Calculated properties

Q: What does r2SCAN give for Y2Ti2Si3 (space group Pnma)?
A: The unit cell volume (56 atoms) is 1074 Å³.

Q: What does BEEF-vdW give for Mn<sub>2</sub>FeGeN (space group I4/mcm, No. 140) (remark: doubtful: a missing or small moment may come from starting with too little spin, or none)?
A: The cell volume is 211.1 Å³ and the number of atoms in the cell is 20.

Task: estimate the rev-vdW-DF2 result for ReTe2 (space group P-3m1).
Answer: unit cell volume 75.91 Å³, number of atoms in the cell 3 and volume per atom 25.30 Å³

Task: estimate the PBEsol result for AlB2-type HfB2 (space group P6/mmm).
Answer: unit cell volume (Z = 1) 29.19 Å³ and volume per atom 9.730 Å³

Q: What does PBEsol give for MnNi<sub>2</sub>Al<sub>3</sub> (space group P4/mmm, No. 123)?
A: The cell volume V is 72.06 Å³, the number of atoms in the cell is 6 and the volume per atom is 12.01 Å³.

Task: estimate the r²SCAN+rVV10 result for chalcopyrite manganese silicon diphosphide.
Answer: volume of the unit cell (16 atoms) 310.2 Å³

Q: What does PET-OMAD-S (machine-learned potential) give for tetragonal tungstic oxide (space group P4/ncc, No. 130)?
A: The cell volume (Z = 4) is 219.1 Å³.

Task: estimate the r²SCAN+U result for titanium(III) oxyfluoride (space group P4/mmm, No. 123).
Answer: cell volume V 33.63 Å³ and number of atoms in the cell 3

Task: estimate the r²SCAN+D3(BJ) result for Sc<sub>3</sub>In<sub>3</sub>AlGaN<sub>8</sub> (space group P2/m, No. 10).
Answer: cell volume V 178.1 Å³, number of atoms in the cell 16 and volume per atom 11.13 Å³

Q: What does WC give for Cu2InGaO4 (space group P-3m1)?
A: The unit-cell volume is 97.92 Å³ and the number of formula units Z is 1.

Task: estimate the PBEsol result for La<sub>2</sub>Co<sub>2</sub>GaAs (space group Imm2, No. 44).
Answer: unit-cell volume 241.1 Å³ and number of atoms in the cell 12

Q: What does r²SCAN+rVV10 give for Ba<sub>2</sub>RhGa (space group R3m, No. 160)?
A: The volume of the unit cell (hexagonal axes, Z = 3) is 435.5 Å³.

Task: estimate the r2SCAN result for AlB2-type yttrium diboride.
Answer: volume of the conventional unit cell (Z = 1) 36.45 Å³

Q: What does PBEsol give for fluorite-type NbH2 (space group Fm-3m)?
A: The conventional cell volume is 91.86 Å³ and the number of atoms in the cell is 12.

Task: estimate the r²SCAN+rVV10 result for GeSbSe (space group Cmm2, No. 35).
Answer: unit cell volume 351.0 Å³, number of atoms in the cell 12 and volume per atom 29.25 Å³

Q: What does SevenNet-0 (machine-learned potential) give for NbPtAg<sub>3</sub>Pd (space group C2/m, No. 12)?
A: The unit cell volume is 404.4 Å³ and the number of formula units Z is 4.